First-principles data

Task: estimate the anisotropic Eliashberg theory in r2SCAN result for Ti$_{4}$MoAl (space group Cmmm).
Answer: superconducting transition temperature from anisotropic Eliashberg theory with the r2SCAN functional 1.3 K